DFT results

Mobile electrons in HfS2 (P21/m) was studied in r2SCAN+SOC, where its S at carrier concentration 1e+18 cm⁻³ and T = 900 K equals -630 uV/K, its S at carrier concentration 1e+19 cm⁻³ and T = 900 K equals -434 uV/K, its S at carrier concentration 1e+20 cm⁻³ and T = 900 K equals -252 uV/K and its S at carrier concentration 1e+21 cm⁻³ and T = 900 K equals -134 uV/K.